Calculated properties

r2SCAN predicts that cubic YAg4Al (F-43m) has an elastic constant (C11) of 135 GPa, an elastic constant (C12) of 76.9 GPa and an elastic constant (C44) of 47.1 GPa. r2SCAN+rVV10 gives K3BiSe3 (P213) a shear modulus of 9.9 GPa, a Young's modulus of 24.8 GPa, a Poisson ratio of 0.25, a density of 4.12 g/cm³, a hydrostatic bulk modulus of 16.7 GPa and a universal anisotropy index of 0.16. In the lab, NaNbO3 (perovskite, Pbcm) shows a band gap of 3.3 eV. DD-r2SCANH with spin-orbit coupling predicts that NaNbO3 (I41) has a theoretical band gap of 6.41 eV. r2SCAN+rVV10 predicts that the tetragonal Al2BiSb (101) surface (I-42d) (top layer a half layer of Al, then Bi, from the bulk band edges) has a surface electron affinity of 3.73 eV. r2SCAN predicts that orthorhombic La2Co2Cu (Immm) has a bulk modulus of 72 GPa. When Y2Ti2O7 (Fd-3m) is measured, a = 10.09 Å (pyrochlore, X-ray diffraction). PBE predicts that pyrochlore Y2Ti2O7 (Fd-3m) has a lattice constant a of 10.158 Å. r2SCAN+rVV10 with HSE06 band edges gives a SrGa2Te4(010)/Ba2NF(0001) junction a valence offset (film less substrate) of -0.495 eV and a conduction offset (film less substrate) of -1.49 eV. MS-B86bl gives monoclinic HfSn2Te6 (C2/m) (uniaxial strain ∥ [001]: -1.5%) (remark: doubtful) a density of states within about 0.2 eV of the Fermi level of 0.486 states/eV per atom.